Computed values

TlNpH2Br8 in P-1
functional: r2SCAN+rVV10
volume per atom: 31.5 A^3/atom

Ba3BAsS7(001) surface in Pnma, a half layer of S termination above As, from the bulk band edges
functional: r2SCAN+rVV10
surface electron affinity (EA): 4.10 eV

Ga8Cu3La3 in Immm
functional: DFT (r2SCAN)
formation enthalpy: -0.51 eV atom⁻¹

AgBS2 in C2/c
functional: hybrid DFT (HSE06)
high-frequency dielectric constant ε∞: 5.50
index of refraction: 2.35
optical birefringence: 0.234
sub-bandgap reflectance: 0.162
electronic part of the polarisability (αel): 10.6 Å³ per formula unit

Fm-3m Pt(100) on Pnma PbBi2S4(001)
functional: r2SCAN+rVV10
shortest distance across the interface: 2.28 Å
interface dipole: 0.713 eV

LaNi6Ge4 in P-6m2
functional: DFT (r2SCAN)
K0: 155 GPa

MgRbCs2Cl5 in Immm
functional: r2SCAN + SOC
spin splitting of the valence band: 0.00 meV
linear-in-k valence-band spin-splitting parameter: 0.00 eV Å
SOC-induced conduction-band spin splitting: 0.00 meV
linear spin-splitting coefficient of the conduction band: 0.00 eV Å

Sc2BaS4 in Cmcm
functional: DFT (r2SCAN)
K0: 71 GPa

Co73Zr9Ge13B5 glass
functional: DFT (r2SCAN)
remark: a learned potential made the glass
material density: 8.388 g/cc
energy of formation ΔEf: -0.013 eV atom⁻¹

C6H20FeN14O8 in P-1
functional: r2SCAN+rVV10
hole mass mh at 6 degrees from [111]: 36 m0

Zn3CdBe3Te7 in R3m
functional: hybrid DFT (HSE06)
remark: doubtful: it includes the strain energy of another functional's geometry
formation enthalpy: -0.50 eV atom⁻¹

W5Ta4 in P-3m1
functional: DFT (PBEsol)
remark: without LO-TO splitting
highest optical phonon frequency at Γ: 200 cm-1

InY3Te6 in Cmc2_1, temperature: 900, bands: hse06, carriers: holes, doping: 19
functional: strained cells' levels (r2SCAN, without spin-orbit coupling)
hole deformation potential Ξh: 2.6 eV

double perovskite OsBa2LiO6
functional: DFT (r2SCAN)
single-crystal elastic constant C11: 130 GPa
single-crystal elastic constant C12: 77.9 GPa
single-crystal elastic constant C44: 66.7 GPa

Zr2Co3NiSi4 in C222
functional: PET-OMat-S (machine-learned potential)
arithmetic mean of the Voigt and Reuss shear moduli: 85.86 GPa
isotropic Young's modulus in the Voigt–Reuss–Hill (VRH) scheme: 220.3 GPa
νH: 0.283
speed of sound (longitudinal, polycrystalline): 6.616 km/s
polycrystalline transverse sound velocity: 3.642 km/s
Debye temperature (elastic): 506.2 K

CdRhIrTi in F-43m
functional: DFT (PBEsol)
remark: without LO-TO splitting
highest optical phonon frequency at Γ: 209 cm-1

ordered AlAs0.25Sb0.75 in Pmm2
functional: DFT (LDA)
computed Eg: 0.87 eV

Zn5NiHf(112) surface in P4/mmm, 2 Zn termination above HfNiZn
functional: DFT (r2SCAN)
isotropic surface stress f (tensile positive): 0.4 N/m

Y2Ru5B4 in Fmmm
functional: DFT (r2SCAN)
volume per atom: 13.7 A^3/atom

Ba2SrPd4Bi3 in P-4m2
functional: r2SCAN+rVV10
maximum ρλ over the transport axes: 57.7 ×10⁻¹⁶ Ω m²

C8H8ClNO2 in P2_1
functional: r2SCAN+rVV10
EFG tensor eigenvalue Vzz for N: -7.72 ×10²¹ V/m²
EFG asymmetry (N): 0.36
size of the N NMR quadrupolar coupling CQ: 3.82 MHz
highest N NQR frequency: 3.20 MHz
EFG tensor eigenvalue Vzz for Cl: 35.0 ×10²¹ V/m²
EFG asymmetry (Cl): 0.05

Fe5ZrGe in P6_3/mmc
functional: DFT (r2SCAN)
magnetic moment per atom: 1.78 μ_B/atom

AuGe2 in Pnnm
functional: DFT (r2SCAN)
single-crystal elastic constant C11: 123 GPa
single-crystal elastic constant C12: 60.5 GPa
single-crystal elastic constant C13: 105 GPa
single-crystal elastic constant C22: 215 GPa
single-crystal elastic constant C23: 51.0 GPa
single-crystal elastic constant C33: 95.2 GPa

Hg2CrAl3O8 in R-3m
functional: DFT (r2SCAN)
average electron effective mass: 0.27 m0